cubic germanium(100) deposited on cubic strontium zirconate (100) / r²SCAN+rVV10 / minimum distance across the interface d_min: 1.94 Å / dipole potential step across the interface: 3.05 eV
cubic indium arsenide (100) deposited on orthorhombic Sr2In2O5(100) / r²SCAN+rVV10 / minimum distance across the interface d_min: 2.02 Å / dipole potential step across the interface: -0.118 eV
tetragonal copper dialuminide (110) deposited on hexagonal BaAgSb(0001) / r²SCAN+rVV10 / minimum distance across the interface d_min: 2.90 Å / dipole potential step across the interface: 3.13 eV
cubic nickel monoaluminide (111) deposited on orthorhombic TaVO5(010) / r²SCAN+rVV10 / minimum distance across the interface d_min: 1.75 Å / dipole potential step across the interface: -1.90 eV
tetragonal tantalum phosphide (001) deposited on cubic titanium carbide (100) / r²SCAN+rVV10 / minimum distance across the interface d_min: 2.13 Å
kesterite CZTS(100) deposited on zinc-blende beryllium telluride (100) / r²SCAN+rVV10 / minimum distance across the interface d_min: 2.23 Å
hexagonal molybdenum mononitride (10-10) deposited on tetragonal AgIn5Se8(001) / r²SCAN+rVV10 / minimum distance across the interface d_min: 2.24 Å / dipole potential step across the interface: -0.95 eV
cubic iron(110) deposited on trigonal silica(01-11) / r²SCAN+rVV10 / minimum distance across the interface d_min: 1.94 Å